First-principles data

trigonal MgTiTeO6 in P312; mBEEF; unit cell volume: 101.2 Å³; number of formula units Z: 1
Fe6PtSi in P4/mmm; PBE; cell volume: 96.89 Å³; number of formula units Z: 1
MnHfO3 in R3c; r2SCAN; cell volume (hexagonal axes): 358.8 Å³; number of formula units Z: 6; volume per atom: 11.96 Å³
La2Fe2Si2N in C2/m; r2SCAN; unit cell volume: 254.5 Å³; number of formula units Z: 2
strontianite (strontium carbonate); rVV10; cell volume V (20 atoms): 261.8 Å³
orthorhombic Ta7Mo in Pmmm; MACE-MPA-0 (machine-learned potential); unit cell volume: 143.0 Å³; number of formula units Z: 1
tetragonal Co4Ga3Pb in P4/mmm; PET-OMat-S (machine-learned potential); cell volume (Z = 1): 108.2 Å³; volume per atom: 13.52 Å³
Co3O4 in Fd-3m; MS2; cell volume V: 524.7 Å³; number of formula units Z: 8
tetragonal RbCdBr3 (rubidium cadmium bromide) in I4/mcm; r²SCAN+rVV10; cell volume V (Z = 4): 635.8 Å³
rhombohedral K4Y3NpS8 in R-3m; r²SCAN+rVV10; cell volume (hexagonal axes, 48 atoms): 1243 Å³; volume per atom: 25.89 Å³
Ta3SeI7 in P63mc; HSE06+D3; cell volume (Z = 2): 635.4 Å³
tetragonal MgAuGa in I-4m2; PET-MAD-S 1.6 (machine-learned potential); unit cell volume (6 atoms): 126.2 Å³